r2SCAN+rVV10 predicts that KTlO2 (R-3m) has a volume of 15.5 Å³/atom.